First-principles data

r²SCAN gives In4N3P (space group P3m1) a unit cell volume (Z = 1) of 142.4 Å³.